Calculations on Nb3GeB (space group Cmcm) with r2SCAN meta-GGA yield a mean Bader basin volume (Nb) of 14.9 Å³, a mean Bader basin volume (Ge) of 19.4 Å³ and a mean Bader basin volume (B) of 12.2 Å³.